Calculated properties

Calculations on BaTiAs2O8 (space group C2/m) with SevenNet-0 (machine-learned potential) yield a volume of the conventional unit cell (24 atoms) of 373.5 Å³.
Calculations on Bi1 Nb1 Te2 (space group P-3m1) with DFT-PBE yield a volume of the conventional unit cell of 113.3 Å³ and a number of atoms in the cell of 4.
With MS2, we obtain for C2 Cu1 Rb1 (space group P4_2/mmc) a volume of the conventional unit cell (8 atoms) of 201.9 Å³ and a volume per atom of 25.24 Å³.
Calculations on YZnGa (space group P63/mmc) with BEEF-vdW yield a volume of the conventional unit cell of 123.2 Å³, a number of atoms in the cell of 6 and a volume per atom of 20.53 Å³.